Simulation summary

Cs2Te3 in Pnma by HSE => total magnetic moment per atom 0.00 Bohr magnetons per atom